First-principles data

Crystal & Space group & Theory & Volume of the unit cell (24 atoms) [Å³] & Volume per atom [Å³] \\
\hline
SbO2 & C2/m & r²SCAN+D3(BJ) & 350.6 & 14.61 \\